Calculated properties

Within r²SCAN+rVV10 with HSE06 band edges, TiAl (101) on a BaF<sub>2</sub> (111) substrate is found to have an n-type SBH of 2.50 eV.